First-principles data

r2SCAN-L predicts that C15 ScNi2 (-2% [001] uniaxial strain) has a theoretical band gap of 0.0 eV. r²SCAN predicts that the (021) surface of ScReAl (Cmcm) has a work function of 3.5 eV. PBEsol+DMFT gives Co7Ni (No. 71) a largest screened d-shell local moment in the paramagnetic phase of 0.840 μ_B, a maximum instantaneous local moment of a d shell of 1.641 μ_B and a quasiparticle mass enhancement 1/Z of 2.395. r²SCAN predicts that a Ru/3C-SiC(110) stack has an interface energy per unit area of 1.91 J m⁻².